When La2Au3Ga4Ge (P-4m2) is calculated with r²SCAN, the electric field gradient Vzz at La is -4.98 ×10²¹ V/m², the (Vxx − Vyy)/Vzz at the La site is 0.93, the magnitude of the La quadrupole coupling constant is 24.8 MHz, the frequency of the uppermost La NQR line is 4.83 MHz, the electric field gradient Vzz at Ge is -13.3 ×10²¹ V/m² and the (Vxx − Vyy)/Vzz at the Ge site is 0.00.

When Cs2Sc2US6 (C2/m) is calculated with r²SCAN+rVV10, the electric field gradient Vzz at Cs is -15.1 ×10²¹ V/m², the (Vxx − Vyy)/Vzz at the Cs site is 0.01, the magnitude of the Cs quadrupole coupling constant is 1.25 MHz, the frequency of the uppermost Cs NQR line is 0.269 MHz, the electric field gradient Vzz at Sc is 0.58 ×10²¹ V/m² and the (Vxx − Vyy)/Vzz at the Sc site is 0.05.

We ran r²SCAN on Zr2Rh5Sb (Pbam, orthorhombic) and found that its electric field gradient Vzz at Zr is -2.80 ×10²¹ V/m², its (Vxx − Vyy)/Vzz at the Zr site is 0.07, its magnitude of the Zr quadrupole coupling constant is 11.9 MHz, its frequency of the uppermost Zr NQR line is 3.57 MHz, its electric field gradient Vzz at Sb is 9.75 ×10²¹ V/m² and its (Vxx − Vyy)/Vzz at the Sb site is 0.69.

We ran r²SCAN on Sc4RhPdGa2 (R-3m) and found that its electric field gradient Vzz at Rh is 0.78 ×10²¹ V/m², its (Vxx − Vyy)/Vzz at the Rh site is 0.00, its electric field gradient Vzz at Pd is -0.64 ×10²¹ V/m², its (Vxx − Vyy)/Vzz at the Pd site is 0.00, its magnitude of the Pd quadrupole coupling constant is 10.2 MHz and its frequency of the uppermost Pd NQR line is 3.06 MHz.

When Mg12Zn6Ga (R-3, rhombohedral) is calculated with r²SCAN, the electric field gradient Vzz at Zn is -0.65 ×10²¹ V/m², the (Vxx − Vyy)/Vzz at the Zn site is 0.14, the magnitude of the Zn quadrupole coupling constant is 1.93 MHz, the frequency of the uppermost Zn NQR line is 0.576 MHz, the electric field gradient Vzz at Ga is -0.37 ×10²¹ V/m² and the (Vxx − Vyy)/Vzz at the Ga site is 0.00.

When CaMgMnO4F (C2/c, monoclinic) is calculated with r²SCAN+U, the electric field gradient Vzz at Ca is 4.89 ×10²¹ V/m², the (Vxx − Vyy)/Vzz at the Ca site is 0.19, the magnitude of the Ca quadrupole coupling constant is 4.82 MHz, the frequency of the uppermost Ca NQR line is 1.03 MHz, the electric field gradient Vzz at Mg is -1.61 ×10²¹ V/m² and the (Vxx − Vyy)/Vzz at the Mg site is 0.28.

We ran r²SCAN+rVV10 on BaSnH2Cl8 (P-1, triclinic) and found that its electric field gradient Vzz at H is 1.63 ×10²¹ V/m², its (Vxx − Vyy)/Vzz at the H site is 0.05, its magnitude of the H quadrupole coupling constant is 0.113 MHz and its frequency of the uppermost H NQR line is 0.086 MHz.

We ran r²SCAN+rVV10 on BaAgTeF (P4/nmm, tetragonal) and found that its electric field gradient Vzz at Ag is -1.18 ×10²¹ V/m², its (Vxx − Vyy)/Vzz at the Ag site is 0.00, its electric field gradient Vzz at Ba is 6.14 ×10²¹ V/m², its (Vxx − Vyy)/Vzz at the Ba site is 0.00, its magnitude of the Ba quadrupole coupling constant is 35.0 MHz and its frequency of the uppermost Ba NQR line is 17.5 MHz.

When Ti4IrAg (P4/mmm, tetragonal) is calculated with r²SCAN, the electric field gradient Vzz at Ag is -6.42 ×10²¹ V/m² and the (Vxx − Vyy)/Vzz at the Ag site is 0.00.

We ran r²SCAN on Sc2HfGe2 (P4/mbm, tetragonal) and found that its electric field gradient Vzz at Sc is 0.94 ×10²¹ V/m², its (Vxx − Vyy)/Vzz at the Sc site is 0.16, its magnitude of the Sc quadrupole coupling constant is 5.03 MHz, its frequency of the uppermost Sc NQR line is 1.07 MHz, its electric field gradient Vzz at Hf is 12.4 ×10²¹ V/m² and its (Vxx − Vyy)/Vzz at the Hf site is 0.00.

When C3H5N5O (P21/c, monoclinic) is calculated with r²SCAN+rVV10, the electric field gradient Vzz at O is -13.2 ×10²¹ V/m², the (Vxx − Vyy)/Vzz at the O site is 0.72, the magnitude of the O quadrupole coupling constant is 8.17 MHz and the frequency of the uppermost O NQR line is 2.27 MHz.

We ran r²SCAN on Ca3BCNBr2 (Pnma) and found that its electric field gradient Vzz at N is -1.11 ×10²¹ V/m², its (Vxx − Vyy)/Vzz at the N site is 0.39, its magnitude of the N quadrupole coupling constant is 0.548 MHz and its frequency of the uppermost N NQR line is 0.465 MHz.

When TlBa2PuF8 (I-4m2, tetragonal) is calculated with r²SCAN+U, the electric field gradient Vzz at Tl is -3.14 ×10²¹ V/m², the (Vxx − Vyy)/Vzz at the Tl site is 0.01, the electric field gradient Vzz at F is 2.59 ×10²¹ V/m² and the (Vxx − Vyy)/Vzz at the F site is 0.23.

When Sr2Pd3PtSi4 (P-4m2, tetragonal) is calculated with r²SCAN, the electric field gradient Vzz at Sr is 1.25 ×10²¹ V/m², the (Vxx − Vyy)/Vzz at the Sr site is 0.52, the magnitude of the Sr quadrupole coupling constant is 9.18 MHz and the frequency of the uppermost Sr NQR line is 1.50 MHz.

We ran r²SCAN on Y3Au2Zn2Si4 (Immm) and found that its electric field gradient Vzz at Zn is -3.68 ×10²¹ V/m², its (Vxx − Vyy)/Vzz at the Zn site is 0.19, its magnitude of the Zn quadrupole coupling constant is 10.9 MHz and its frequency of the uppermost Zn NQR line is 3.23 MHz.

When Hf4Mn7Ge6 (Im-3m, cubic) is calculated with r²SCAN, the electric field gradient Vzz at Hf is 23.7 ×10²¹ V/m², the (Vxx − Vyy)/Vzz at the Hf site is 0.00, the magnitude of the Hf quadrupole coupling constant is 1930 MHz, the frequency of the uppermost Hf NQR line is 414 MHz, the electric field gradient Vzz at Ge is 3.35 ×10²¹ V/m² and the (Vxx − Vyy)/Vzz at the Ge site is 0.00.

We ran r²SCAN on CaGeF6 (R-3) and found that its electric field gradient Vzz at Ca is -0.47 ×10²¹ V/m², its (Vxx − Vyy)/Vzz at the Ca site is 0.00, its magnitude of the Ca quadrupole coupling constant is 0.463 MHz, its frequency of the uppermost Ca NQR line is 0.099 MHz, its electric field gradient Vzz at Ge is -0.31 ×10²¹ V/m² and its (Vxx − Vyy)/Vzz at the Ge site is 0.00.

We ran r²SCAN on Sc4NiIr2 (R-3m, rhombohedral) and found that its electric field gradient Vzz at Ni is -0.49 ×10²¹ V/m², its (Vxx − Vyy)/Vzz at the Ni site is 0.00, its magnitude of the Ni quadrupole coupling constant is 1.92 MHz and its frequency of the uppermost Ni NQR line is 0.961 MHz.

We ran r²SCAN+rVV10 on LaCuMgTe3 (P21/m, monoclinic) and found that its electric field gradient Vzz at La is -5.73 ×10²¹ V/m², its (Vxx − Vyy)/Vzz at the La site is 0.67, its magnitude of the La quadrupole coupling constant is 28.6 MHz, its frequency of the uppermost La NQR line is 5.83 MHz, its electric field gradient Vzz at Cu is 1.18 ×10²¹ V/m² and its (Vxx − Vyy)/Vzz at the Cu site is 0.07.

When YCrO4 (I4122) is calculated with r²SCAN+U, the electric field gradient Vzz at O is -4.24 ×10²¹ V/m², the (Vxx − Vyy)/Vzz at the O site is 0.98, the magnitude of the O quadrupole coupling constant is 2.62 MHz and the frequency of the uppermost O NQR line is 0.696 MHz.

When NbVAu (P-1, triclinic) is calculated with r²SCAN, the electric field gradient Vzz at Nb is 3.18 ×10²¹ V/m², the (Vxx − Vyy)/Vzz at the Nb site is 0.06, the magnitude of the Nb quadrupole coupling constant is 24.6 MHz, the frequency of the uppermost Nb NQR line is 4.10 MHz, the electric field gradient Vzz at V is -1.73 ×10²¹ V/m² and the (Vxx − Vyy)/Vzz at the V site is 0.41.

We ran r²SCAN+rVV10 on Li2PbThSe4 (P2/m) and found that its electric field gradient Vzz at Pb is 6.21 ×10²¹ V/m², its (Vxx − Vyy)/Vzz at the Pb site is 0.24, its electric field gradient Vzz at Th is -12.8 ×10²¹ V/m², its (Vxx − Vyy)/Vzz at the Th site is 0.79, its magnitude of the Th quadrupole coupling constant is 965 MHz and its frequency of the uppermost Th NQR line is 264 MHz.

When AsP3 (Pm, monoclinic) is calculated with r²SCAN+rVV10, the electric field gradient Vzz at As is -13.5 ×10²¹ V/m², the (Vxx − Vyy)/Vzz at the As site is 0.26, the magnitude of the As quadrupole coupling constant is 102 MHz and the frequency of the uppermost As NQR line is 51.5 MHz.

We ran r²SCAN on Ba2PbTeO6 (C2/m, monoclinic) and found that its electric field gradient Vzz at Te is -0.38 ×10²¹ V/m² and its (Vxx − Vyy)/Vzz at the Te site is 0.39.

We ran r²SCAN+U on SrGaWO5 (C2/c, monoclinic) and found that its electric field gradient Vzz at Sr is 10.6 ×10²¹ V/m², its (Vxx − Vyy)/Vzz at the Sr site is 0.06, its magnitude of the Sr quadrupole coupling constant is 78.2 MHz, its frequency of the uppermost Sr NQR line is 13.0 MHz, its electric field gradient Vzz at Ga is 3.85 ×10²¹ V/m² and its (Vxx − Vyy)/Vzz at the Ga site is 0.39.

We ran r²SCAN+U on KMnCmWO6 (P21, monoclinic) and found that its electric field gradient Vzz at K is 1.42 ×10²¹ V/m², its (Vxx − Vyy)/Vzz at the K site is 0.69, its magnitude of the K quadrupole coupling constant is 2.08 MHz, its frequency of the uppermost K NQR line is 1.12 MHz, its electric field gradient Vzz at Mn is -0.69 ×10²¹ V/m² and its (Vxx − Vyy)/Vzz at the Mn site is 0.97.

When Sc2Co3Si (R-3m, rhombohedral) is calculated with r²SCAN, the electric field gradient Vzz at Sc is -0.38 ×10²¹ V/m², the (Vxx − Vyy)/Vzz at the Sc site is 0.00, the magnitude of the Sc quadrupole coupling constant is 2.01 MHz, the frequency of the uppermost Sc NQR line is 0.430 MHz, the electric field gradient Vzz at Co is 3.83 ×10²¹ V/m² and the (Vxx − Vyy)/Vzz at the Co site is 0.49.

We ran r²SCAN+rVV10 on Tl3La2AcS6 (C2/m, monoclinic) and found that its electric field gradient Vzz at La is 5.22 ×10²¹ V/m², its (Vxx − Vyy)/Vzz at the La site is 0.07, its magnitude of the La quadrupole coupling constant is 26.0 MHz, its frequency of the uppermost La NQR line is 5.57 MHz, its electric field gradient Vzz at Ac is 15.7 ×10²¹ V/m² and its (Vxx − Vyy)/Vzz at the Ac site is 0.11.

We ran r²SCAN on K3TlP2O7 (C2221, orthorhombic) and found that its electric field gradient Vzz at Tl is 12.4 ×10²¹ V/m², its (Vxx − Vyy)/Vzz at the Tl site is 0.75, its electric field gradient Vzz at P is 6.52 ×10²¹ V/m² and its (Vxx − Vyy)/Vzz at the P site is 0.06.

We ran r²SCAN on Dy11Ni4In9 (Cmmm, orthorhombic) and found that its electric field gradient Vzz at Ni is 5.89 ×10²¹ V/m², its (Vxx − Vyy)/Vzz at the Ni site is 0.61, its magnitude of the Ni quadrupole coupling constant is 23.1 MHz and its frequency of the uppermost Ni NQR line is 12.2 MHz.

We ran r²SCAN+rVV10 on Rb2Li2P2S6 (C2/m, monoclinic) and found that its electric field gradient Vzz at Rb is 3.50 ×10²¹ V/m², its (Vxx − Vyy)/Vzz at the Rb site is 0.14, its magnitude of the Rb quadrupole coupling constant is 11.3 MHz, its frequency of the uppermost Rb NQR line is 5.67 MHz, its electric field gradient Vzz at Li is 0.187 ×10²¹ V/m² and its (Vxx − Vyy)/Vzz at the Li site is 0.97.

We ran r²SCAN on LaNbPt2Sn2 (Pmn21, orthorhombic) and found that its electric field gradient Vzz at La is -5.58 ×10²¹ V/m², its (Vxx − Vyy)/Vzz at the La site is 0.13, its magnitude of the La quadrupole coupling constant is 27.8 MHz, its frequency of the uppermost La NQR line is 5.94 MHz, its electric field gradient Vzz at Nb is 2.44 ×10²¹ V/m² and its (Vxx − Vyy)/Vzz at the Nb site is 0.00.